With HSE06@PBE, we obtain for tetragonal Tl3SeO4F [I4/mcm] (uniaxial [001] strain of +2.4%, laterally clamped) a calculated E_g^dir of 4.049 eV.
With r2SCAN+rVV10 with HSE06 band edges, we obtain for P63/mmc Re(10-10) on Fm-3m BaO(100) (remark: this method failed a lab check: a barrier's change between two metals on one substrate) an n-SBH of 0.08 eV and a p-SBH of 3.15 eV.
Calculations on a (310) slab of monoclinic PbAl2Br8 [C2/m] with r2SCAN+rVV10 (remark: perhaps lowered by a distortion) yield a surface energy of 0.11 J m⁻².
With DD-RSH-CAM, we obtain for a substitutional W impurity at the Nb site in orthorhombic MgNb2O6 [Pbcn] (remark: further charges may be stable) a zero-phonon transition energy for hole capture by the q = 0 defect of 4.36 eV, a Franck–Condon shift for hole capture at charge 0 of 1.27 eV, a mean phonon energy ħω for hole capture at q = 0 of 88 meV, a lower limit on the Huang–Rhys factor for hole capture by a center of charge 0 of 14.4, a classical hole capture barrier (q = 0) of 1.89 eV and an emission peak energy for radiative hole capture in charge state 0 of 3.10 eV.
With r²SCAN, we obtain for rhombohedral RbK2Mg3H9 [R-3m] a mean atoms-in-molecules (AIM) charge on Rb of 0.78 e, a mean atoms-in-molecules (AIM) charge on K of 0.82 e, a mean atoms-in-molecules (AIM) charge on Mg of 1.65 e and a mean atoms-in-molecules (AIM) charge on H of -0.82 e.
With r²SCAN, we obtain for a (010) slab of monoclinic NbRh [P2_1/m] (thickness t = 9.1 Å) a density of states within about 0.2 eV of the Fermi energy of 1.027 states/eV per atom.
Calculations on CdRuF6 [R-3] with HSE06 yield a calculated min. direct gap of 2.38 eV.
Calculations on Cl substituting for Se in Cd2HgSeTe2 [Cmc21] (1 in 6) with r²SCAN (remark: doubtful) yield a substitution energy of 0.12 eV.